Computed values

Compound, Space group, System, Method, Remark, Result
DyTi₂Ga₄, I4/mmm, -, r2SCAN, 4f moments left out, "volume dependence of the magnetic moment, ∂ln m/∂ln V 1.21; B 102 GPa"
ZrFePb2O6, Fm-3m, -, PBEsol, -, average DOS within approximately ±0.2 eV of the Fermi level 0.360 states/eV per atom; electron spin polarization in an energy window around EF -100 %; largest local magnetic moment (spin contribution) 1.601 Bohr magnetons
Sb₅GaP₅As, Pmm2, -, r2SCAN, -, volumetric mass density 4.688 g/cc; avg. NN distance rNN 2.572 Å; cell parameter a 3.837 Å; length of lattice vector b 3.857 Å; unit-cell edge length c 21.75 Å; mean distance d_avg of the 4 nearest atoms from the Sb site 2.706 Å
TmNiP, P6₃/mmc, -, r2SCAN, -, modulus of rigidity (G) 71.1 GPa; elastic modulus 182 GPa; Poisson's ratio (μ) 0.28; volumetric mass density 8.88 g/cc; B 134 GPa; universal anisotropic index 0.25
C20H32CoN6O12, P-1, -, r2SCAN+rVV10, -, magnetic moment 0.04 μB/atom
K₃CePm₂Se₆, C2/m, -, r2SCAN+rVV10, 4f levels left out, theoretical Eg 0.86 eV
BaPdGe₂, Pmmn, -, r2SCAN+rVV10, -, cell volume per atom 23.8 A^3/atom
RbCrVCl₆, P3̄1c, "+1.5% biaxial strain parallel to (0001), zero out-of-plane strain", HSE06, -, largest local magnetic moment (spin contribution) 3.008 Bohr magnetons; E_strain 3.092 meV/atom; average in-plane stress (σxx + σyy)/2 (tensile > 0) 0.921 GPa
Ba2SnS5, P21/c, -, r2SCAN+rVV10 shifted to the HSE06 gap, -, "E_onset (direct absorption, α = 1/μm) 3.12 eV; theoretical excess of the optical onset over the energy gap 0.12 eV; E_onset (direct absorption, α = 10/μm) 3.61 eV; direct contribution to the absorption coefficient at 589 nm 0.00 per μm; ideal solar cell efficiency for a 0.5 μm thick absorber with direct absorption only 3.3 %"
CaNi₂Sb₂O₄Se₂, I4/mmm, +2.4% [110] uniaxial strain, HSE06, -, theoretical Eg 0.00 eV
SrRuAgP, P4/nmm, 99Ru Mössbauer spectrum, r2SCAN, -, isomeric shift of ruthenium referred to Ru metal -0.38 mm/s; ruthenium nuclear quadrupole coupling e²Qq 0.48 mm/s; zz component of the Ru electric-field-gradient tensor in its principal axis system 6.19 ×10²¹ V/m²; quadrupole asymmetry parameter for ruthenium 0.00
La4AsSe3, I4/mmm, -, r2SCAN+rVV10, -, C11 185 GPa; C12 20.6 GPa; C13 20.4 GPa; C33 185 GPa; C44 23.4 GPa; C66 23.9 GPa
Zr₃S₂Se₄, R3, at p = 0.5 GPa, rVV10, without LO-TO splitting, highest Γ-point phonon frequency 291 cm^-1
Ag₃SF, C2/m, -, HSE06, -, theoretical Eg 0.60 eV
BiInO3, Pna21, "N on O's site, site 4a at 0.05 0.61 0.46", r2SCAN with HSE06 band edges, -, "ZPL (e⁻ capture at q = 0) 3.04 eV; Franck–Condon shift for electron capture at charge 0 0.70 eV; average phonon energy for electron capture in charge state 0 50 meV; HR factor S, lower limit (e⁻ capture, charge state 0) 14.2; peak emission energy Eem for electron capture at charge 0 (if radiative) 2.33 eV"
GaN (gallium nitride), -, beryllium interstitial defect next to arsenic incorporated on the nitrogen sublattice, HSE06, the host may rearrange around As_N–Be_i(0), total magnetic moment in charge state 0 0 Bohr magnetons